Formula  Symmetry  Case  Method  Result  experiment
ceria (CeO<sub>2</sub>)  -  +2% uniaxial strain along [111]  DFT (PBEsol)  a 5.410 Å; density 7.225 g/cc; average nearest-neighbor distance 2.330 Å; distance from cerium to the closest atom in its first coordination shell 2.330 Å; maximum distance from Ce to its first-shell neighbors 2.380 Å; mean strain normal to the load axis -0.683 %  unstrained CeO2 (fluorite, Fm-3m): a = 5.41 Å (X-ray diffraction), density 7.216 g/cm³ (299 K, X-ray density)
ScSbSeTe2  R3m  I substituting for Te (next to 3 Sc), 1 in 14  PBE+D3(BJ)  a 4.049 Å; lattice parameter c 29.42 Å; average nearest-neighbor distance at the 3-coordinate dopant site 2.955 Å; relative change in mean atomic volume 0.421 %  -
Al<sub>3</sub>CoNiPt  C2/m  -  DFT (PBE)  a 8.202 Å; unit-cell edge length b 6.193 Å; lattice parameter c 6.464 Å; density 8.431 g/cc; average nearest-neighbor distance 2.504 Å; angle β between the conventional lattice vectors a and c 109.2 degrees  -
rock-salt LaSe  -  I at the Se position, 1 in 16  DFT (PBE)  a 6.127 Å; average nearest-neighbor distance at the 6-coordinate dopant site 3.193 Å; relative change in mean atomic volume 1.140 %  -